Within r2SCAN meta-GGA, Sc3C2F (space group Immm, no. 71) is found to have a G of 108 GPa, an elastic modulus of 255 GPa, a ν of 0.18, a density of 3.84 g/cm^3, a bulk modulus of 134 GPa and a universal anisotropy factor A_U of 0.11.
Within r2SCAN meta-GGA, Ca2ZnPN (space group P2_1/m, no. 11) is found to have a G of 43.8 GPa, an elastic modulus of 109 GPa, a ν of 0.24, a density of 3.38 g/cm^3, a bulk modulus of 67.7 GPa and a universal anisotropy factor A_U of 0.40.
MoFe6Al5 (space group Immm, no. 71) was studied in r2SCAN meta-GGA, where its G equals 71.9 GPa, its elastic modulus equals 180 GPa, its ν equals 0.25, its density equals 6.18 g/cm^3, its bulk modulus equals 122 GPa and its universal anisotropy factor A_U equals 2.3.
CsBa3(CN2)(N3)F4 (space group P2_12_12, no. 18) was studied in r²SCAN+rVV10, where its G equals 14 GPa and its elastic modulus equals 38 GPa.
Within r2SCAN meta-GGA, LiVTe2 (space group C2/m, no. 12) is found to have a G of 23 GPa and an elastic modulus of 59 GPa.
TiTaTe4 (space group C2/m, no. 12) was studied in r²SCAN+rVV10, where its G equals 23.0 GPa, its elastic modulus equals 55.8 GPa, its ν equals 0.21, its density equals 7.46 g/cm^3, its bulk modulus equals 28.9 GPa and its universal anisotropy factor A_U equals 1.6.
B2 YIn (space group Pm-3m) was studied in r2SCAN meta-GGA, where its G equals 23.2 GPa, its elastic modulus equals 61.9 GPa, its ν equals 0.33, its density equals 6.39 g/cm^3 and its universal anisotropy factor A_U equals 6.3.
FeNi4Cu2 (space group C2/m, no. 12) was studied in r2SCAN meta-GGA, where its G equals 79.9 GPa, its elastic modulus equals 211 GPa, its ν equals 0.32, its density equals 9.05 g/cm^3, its bulk modulus equals 195 GPa and its universal anisotropy factor A_U equals 1.5.